DFT results

Ca5VO6 [C2/m] by r2SCAN (remark: not the ground state) => total magnetic moment 3.0 μB/formula unit
CuF2 [I4/mmm] by r2SCAN (remark: not the ground state) => total magnetic moment per formula unit 0.00 μB